Calculated properties

Na2Cu2ZrO4 (C2/m) was studied in r²SCAN, where its volume per atom equals 12.9 Å3/atom.
Within PET-OMat-S (machine-learned potential), ZrNiCu₄ (F4̄3m) is found to have a volume per atom of 13.3 Å3/atom.
Ti₂SSe₂Te (P3m1) was studied in BEEF-vdW, where its volume per atom equals 24.5 Å3/atom.
Within PET-OMat-S (machine-learned potential), Fe₃CoNi (R3m) (remark: not the ground state) is found to have a volume per atom of 11.4 Å3/atom.
Within r²SCAN+U, MgFe₄(PO₄)₄ (P1̄) is found to have a volume per atom of 13.5 Å3/atom.
Within PET-OMAD-S (machine-learned potential), Rh₃Ir₅ (I4̄m2) is found to have a volume per atom of 13.8 Å3/atom.
Within HSE06, MgScNi (I4mm) is found to have a volume per atom of 18.0 Å3/atom.
RaSr₂Cd₆As₆ (P3̄1m) was studied in PET-MAD-S 1.6 (machine-learned potential), where its volume per atom equals 27.1 Å3/atom.